Task: estimate the PBEsol+DMFT result for RhCoZnAl (space group F-43m, #216).
Answer: Sommerfeld coefficient γ 5.064 mJ/(mol K²)

Task: estimate the PBEsol+DMFT result for ErCuO3 (space group R-3c, #167) (remark: not the ground state).
Answer: Sommerfeld coefficient γ 4.220 mJ/(mol K²)

Q: What does PBEsol+DMFT give for ordered Mo0.125W0.875 (space group P4/mmm, #123)?
A: The Sommerfeld coefficient γ is 1.253 mJ/(mol K²).

Q: What does PBEsol+DMFT give for Ca2Ru2Zn (space group Immm, #71)?
A: The Sommerfeld coefficient γ is 5.705 mJ/(mol K²).

Q: What does PBEsol+DMFT give for TiPtAl2 (space group P4/mmm, #123)?
A: The Sommerfeld coefficient γ is 5.500 mJ/(mol K²).

Q: What does PBEsol+DMFT give for Sr2WTiO6 (space group C2/m, #12) (uniaxial strain ∥ [100]: -1.6%)?
A: The Sommerfeld coefficient γ is 8.27 mJ/(mol K²).

Q: What does PBEsol+DMFT give for NaLi2CrO4 (space group I-42m, #121) (at p = 7.5 GPa)?
A: The Sommerfeld coefficient γ is 61.616 mJ/(mol K²).

Q: What does PBEsol+DMFT give for Co2Cu4Al (space group C2/m) (-1% biaxial strain in the (001) plane)?
A: The Sommerfeld coefficient γ is 17.269 mJ/(mol K²).